Calculated properties

Mg2PdO4(201) slab (space group Cmmm, #65), outermost layer O, subsurface Mg2PdO2 / r²SCAN / outer atoms move out from slab middle (O): 0.18 Å